{"formula": "Sr4SbAsBr2", "sg": "I-4m2", "xc": "vdW-DF2", "unit-cell volume (16 atoms) [Å³]": 585.2, "volume per atom [Å³]": 36.57}
{"formula": "Li12Pa3NbSe16", "sg": "C2", "xc": "DFT (r2SCAN)", "unit-cell volume (64 atoms) [Å³]": 1384, "volume per atom [Å³]": 21.62}
{"formula": "Ag3SI", "sg": "R3", "xc": "vdW-DF2", "unit-cell volume (hexagonal axes, 15 atoms) [Å³]": 397.2, "volume per atom [Å³]": 26.48}
{"formula": "Sr3PbS", "sg": "Pm-3m", "xc": "DFT (LDA)", "unit-cell volume [Å³]": 169.9, "number of formula units Z": 1}
{"formula": "HfH2Po", "sg": "R3m", "xc": "DFT (r2SCAN)", "unit-cell volume (hexagonal axes) [Å³]": 176.4, "number of atoms in the cell": 12}
{"formula": "A-lanthanum oxide", "xc": "PET-MAD-S 1.6 (machine-learned potential)", "unit-cell volume (Z = 1) [Å³]": 81.51, "volume per atom [Å³]": 16.30}
{"formula": "BaSrSc4O8", "sg": "P-31m", "xc": "LAK", "unit-cell volume (14 atoms) [Å³]": 239.4}
{"formula": "Ti4Mo2NiRh", "sg": "P4/mmm", "xc": "DFT (r2SCAN)", "unit-cell volume (8 atoms) [Å³]": 117.8}
{"formula": "CoInCm2O6", "sg": "P21/c", "xc": "DFT (r2SCAN)", "unit-cell volume [Å³]": 242.4, "number of atoms in the cell": 20}
{"formula": "CuH2OCl", "sg": "Pmma", "xc": "hybrid DFT (HSE06)", "remark": "doubtful: it relaxed to a cell whose proportions differ from the given one's by over 8%", "unit-cell volume [Å³]": 119.7, "number of atoms in the cell": 10, "volume per atom [Å³]": 11.97}
{"formula": "Pb6ZnS2Se5", "sg": "R3m", "xc": "DFT (PBEsol)", "unit-cell volume (hexagonal axes) [Å³]": 1392, "number of formula units Z": 3}
{"formula": "ordered Mg0.5Hg0.5S", "sg": "Cm", "xc": "PET-MAD-S 1.6 (machine-learned potential)", "unit-cell volume (16 atoms) [Å³]": 389.3}
{"formula": "CuMg2Nb2O8", "sg": "C2/c", "xc": "DFT (r2SCAN)", "unit-cell volume [Å³]": 574.6, "number of formula units Z": 4, "volume per atom [Å³]": 11.05}
{"formula": "ScGa3Nb12O36", "sg": "Cm", "xc": "r2SCANh", "unit-cell volume [Å³]": 1257, "number of formula units Z": 2}
{"formula": "In2GaAlAs3P", "sg": "Cm", "xc": "DFT (PBEsol)", "unit-cell volume (16 atoms) [Å³]": 394.0}
{"formula": "VMoPt4", "sg": "Pmmm", "xc": "DFT (PBEsol)", "unit-cell volume [Å³]": 87.20, "number of atoms in the cell": 6}
{"formula": "K4CdP2", "sg": "R-3m", "xc": "PBEsol+D3(BJ)", "unit-cell volume (hexagonal axes) [Å³]": 691.9, "number of formula units Z": 3, "volume per atom [Å³]": 32.95}
{"formula": "K2MgSnO4", "sg": "P2/m", "xc": "DFT (r2SCAN)", "unit-cell volume (8 atoms) [Å³]": 107.5}
{"formula": "Pt3Ga", "sg": "R-3m", "xc": "DFT (PBEsol)", "unit-cell volume (hexagonal axes, Z = 3) [Å³]": 176.5}
{"formula": "C8H8Cl4N4Zn", "sg": "Cmcm", "xc": "r2SCAN+rVV10", "unit-cell volume (Z = 4) [Å³]": 1183, "volume per atom [Å³]": 11.83}
{"formula": "beryllium diboride", "sg": "P63mc", "xc": "DFT (r2SCAN)", "unit-cell volume (6 atoms) [Å³]": 45.84}
{"formula": "Y4O", "sg": "Pm-3m", "xc": "DFT (r2SCAN)", "unit-cell volume [Å³]": 122.2, "number of atoms in the cell": 5, "volume per atom [Å³]": 24.44}
{"formula": "CaO3", "sg": "Aea2", "xc": "SevenNet-l3i5 (machine-learned potential)", "remark": "doubtful: it relaxed to a cell whose proportions differ from the given one's by over 8%", "unit-cell volume [Å³]": 208.0, "number of atoms in the cell": 16, "volume per atom [Å³]": 13.00}
{"formula": "Nb2NiAl3", "sg": "R-3m", "xc": "r2SCAN+rVV10", "unit-cell volume (hexagonal axes) [Å³]": 265.2, "number of formula units Z": 3}
{"formula": "Na3Au5S4", "sg": "R-3m", "xc": "DFT (r2SCAN)", "unit-cell volume (hexagonal axes, Z = 6) [Å³]": 1655}
{"formula": "C49 TiSi2", "sg": "Cmcm", "xc": "DFT (r2SCAN)", "unit-cell volume (Z = 4) [Å³]": 169.9, "volume per atom [Å³]": 14.16}
{"formula": "Sc4PtIr3", "sg": "I4/mmm", "xc": "PET-OMat-S (machine-learned potential)", "unit-cell volume (16 atoms) [Å³]": 274.2, "volume per atom [Å³]": 17.14}
{"formula": "Nb2Ru5Ni", "sg": "Pmmm", "xc": "DFT (PBEsol)", "unit-cell volume [Å³]": 111.0, "number of atoms in the cell": 8}
{"formula": "Hf3Pt2Se10", "sg": "C2/m", "xc": "rev-vdW-DF2", "unit-cell volume [Å³]": 720.4, "number of atoms in the cell": 30}
{"formula": "bct C", "sg": "I4/mmm", "xc": "DFT (PBE)", "unit-cell volume (8 atoms) [Å³]": 48.05}
{"formula": "LiBaCl3", "sg": "Pm-3m", "xc": "DFT (r2SCAN)", "unit-cell volume [Å³]": 115.0, "number of atoms in the cell": 5}
{"formula": "cesium lithium sulfate", "sg": "Pnma", "xc": "vdW-DF3-opt2", "unit-cell volume [Å³]": 445.5, "number of formula units Z": 4}